Computed values

PET-OMAD-S (machine-learned potential) predicts that LiBa₂Sr₂B₃N₆ (Fmmm, No. 69) has a unit-cell volume of 869.3 Å³ and a number of formula units Z of 4.
HSEsol predicts that RbAgSe₂ (P4/mbm, No. 127) has a cell volume (8 atoms) of 234.0 Å³.
rev-vdW-DF2 gives K₂TaBiO₆ (Fm3̄m, No. 225) a unit cell volume of 551.3 Å³ and a number of atoms in the cell of 40.
MACE-MPA-0 (machine-learned potential) gives Sr2TaSnO6 (P4/mmm) a unit cell volume of 138.8 Å³ and a number of atoms in the cell of 10.
PBEsol gives TaW2NbP4 (P-6m2) a unit-cell volume of 118.7 Å³ and a number of atoms in the cell of 8.
LDA predicts that Ge7Sn (Pmn21) has a volume of the unit cell of 370.8 Å³ and a number of formula units Z of 2.
PBE gives InB₅P₆ (Cm, No. 8) a conventional cell volume of 328.1 Å³, a number of formula units Z of 2 and a volume per atom of 13.67 Å³.
r2SCAN+rVV10 predicts that Ba2In2O5 (Ima2) has a unit cell volume (Z = 4) of 607.0 Å³ and a volume per atom of 16.86 Å³.
r2SCAN gives MgPdInSn (P3m1, No. 156) a unit cell volume of 91.77 Å³ and a number of formula units Z of 1.
HISS+SOC predicts that Ti₆Ga₂S (Fm3̄m, No. 225) has a unit-cell volume of 590.3 Å³ and a number of formula units Z of 4.
r2SCAN gives LiCu₂P₂ (I4/mmm, No. 139) a unit cell volume (Z = 2) of 141.3 Å³.
PBEsol predicts that Na₂Li₂IrO₄ (C2/m, No. 12) has a cell volume V (Z = 2) of 201.0 Å³ and a volume per atom of 11.16 Å³.